Computed values

| crystal | space group | theory | result |
|---|---|---|---|
| Cd2HgZnSe4 | Pm | Stillinger-Weber (force field) | volume of the conventional unit cell 211.9 Å³; number of formula units Z 1 |
| Hf2ZrVN4 | R3m | PET-MAD-S 1.6 (machine-learned potential) | volume of the conventional unit cell (hexagonal axes) 264.7 Å³; number of formula units Z 3; volume per atom 11.03 Å³ |